First-principles data

* Bi2Ge2O7 (P-1): r2SCAN net moment 0.0 μB per atom
* LaFeNi8Cu4 (I4/mcm): r2SCAN net moment 0.5 μB per atom